Computed values

HSE06 predicts that tetragonal Rh4Ti (space group I4/m) has a calculated electronic band gap of 0.00 eV.
HSE06 predicts that rhombohedral ordered Mg0.6Zn0.4S (space group R3m) (lattice parameters set to Cd3Zn2S5 values) has a calculated electronic band gap of 3.34 eV.
PBEsol gives trigonal CuMnLi14O9 (space group P3) ((0001)-plane biaxial strain: +3%) a calculated electronic band gap of 0.00 eV.
HSE06 predicts that MgSnBr4 (space group P2/m) has a calculated electronic band gap of 3.11 eV.
r2SCAN gives monoclinic RaSi7N10 (space group Pc) a calculated electronic band gap of 4.69 eV.
HSE06 gives rhombohedral MgCdSeTe (space group R3m) a calculated electronic band gap of 1.82 eV.
In experiments on RbI (Fm-3m), the band gap is 6.0 eV (rocksalt, 80 K, direct, Γ15(3/2)-Γ1 interband threshold, optical absorption). CAM-B3LYP gives B1 rubidium iodide (geometry: r2SCAN-rVV10) a calculated electronic band gap of 7.60 eV.
r2SCAN+U predicts that rhombohedral Mn2Pr3Sb3O14 (space group R-3m) (remark: 4f levels left out) has a calculated electronic band gap of 1.53 eV.